Within r2SCAN+rVV10, orthorhombic ordered Cs$_{0.6}$Li$_{0.4}$I in Imm2, No. 44 is found to have an energy offset between the first and second valence bands of 0.23 eV. Within r2SCAN+rVV10, triclinic SrSn$_{4}$Te$_{6}$ in P1, No. 1 is found to have an energy offset between the first and second valence bands of 0.61 eV.